DFT-HSE06 predicts that the (110) surface of Sr2GaTaO6 (space group I4/m) (ending in Sr2O2 over O, from the bulk band edges) has a surface electron affinity of -0.62 eV. DFT-r2SCAN gives TiPd6Hg (space group P4/mmm) a colour CIELAB (L*) of 85, a colour CIELAB (a*) of -1, a colour CIELAB (b*) of 1 and a colour CIELAB (C*) of 1. DFT-r2SCAN predicts that Ni (space group Fm-3m) (at 300 K) has a cubic forces at classical thermal displacements percent of harmonic of 15, a four phonon percent of heat carrying phonons scattering of 17 and a tunnelling percent of conductivity of 0.00. r²SCAN+rVV10 gives Ca3As2P (space group P-62m) a lattice thermal conductivity along a at 300 K by the Boltzmann equation in r2SCAN of 4.51 W/(m K), a lattice thermal conductivity along b at 300 K by the Boltzmann equation in r2SCAN of 4.51 W/(m K), a lattice thermal conductivity along c at 300 K by the Boltzmann equation in r2SCAN of 5.29 W/(m K), a free path beyond which half of the heat is carried at 300 K by the Boltzmann equation in r2SCAN of 43.4 nm, a mean lattice thermal conductivity with one isotope of each element at 300 K by the Boltzmann equation in r2SCAN of 4.80 W/(m K) and a share of the heat-carrying phonons' scattering that is by four-phonon collisions at 300 K by the Boltzmann equation in r2SCAN of 4.6 %. HISS gives a neutral Sn monovacancy (V_Sn) in MgAgSn (space group I4/mmm) (supercell size: 30 atoms) a density of states within about 0.4 eV of the Fermi level of 0.315 states/eV per atom. DFT-r2SCAN gives silver(I) selenite (space group P21/c) an electronic permittivity of 4.55, an ionic permittivity of 5.40, a refractive index of 2.13, a birefringence of 0.079, a reflectance below the gap of 0.131 and an electronic polarisability of 11.3 Å³ per formula unit. PBEsol + SOC gives purple plague (AuAl2) a plasma energy of 7.0 eV, a root mean square Fermi speed of 1.05 ×10⁶ m/s, a coupling weighted logarithmic mean phonon energy of 19 meV, a coupling weighted root mean square phonon energy of 27 meV, a lambda times mean square phonon energy of 230 meV² and a phonon energy below which half of lambda lies of 29 meV. r²SCAN+rVV10 with HSE06 band edges gives R-3m RbHoS2(0001) on Pnma BaCu2Se2(101) (remark: 4f levels left out) a valence offset (film less substrate) of -1.06 eV and a conduction offset (film less substrate) of 0.409 eV. DFT-PBEsol gives MoSi2-type Ti2Pd (space group I4/mmm) (+1.5% biaxial strain in the (110) plane) a lowest optical phonon at the zone centre (negative if imaginary) of 144.7 cm⁻¹. DFT-HSE06 gives a C-on-O substitution (C_O) in Ba8In8O19 (space group Cm) (4b (0.28, 0.39, 0.22)) a transition level above valence band (+4/+3) of 0.32 eV, a transition level below conduction band (+4/+3) of 2.19 eV, a transition level above valence band (+3/+2) of 1.02 eV, a transition level below conduction band (+3/+2) of 1.49 eV, a transition level above valence band (+2/+1) of 1.67 eV and a transition level below conduction band (+2/+1) of 0.84 eV. DFT-HSE06 gives a pair made of a C-on-N substitution and a Si-on-B substitution (C_N–Si_B) in c-boron nitride a transition level above valence band (+1/0) of 0.03 eV and a transition level below conduction band (+1/0) of 5.77 eV. DFT-r2SCAN gives HoPt2Si (space group Pnma) a bulk modulus of 163 GPa.